- NbIrAgAl (space group F-43m): HISS volume of the unit cell (Z = 4) 250.7 Å³, volume per atom 15.67 Å³
- Ca2In (space group Cmcm): PET-OMat-S (machine-learned potential) (remark: doubtful: the cell's symmetry or starting geometry may have kept it from a lower structure) volume of the unit cell (Z = 4) 400.5 Å³